Simulation summary

With r²SCAN, we obtain for tetragonal Sc₃Ir₄Zn (P4/mmm) a bulk modulus B of 190 GPa.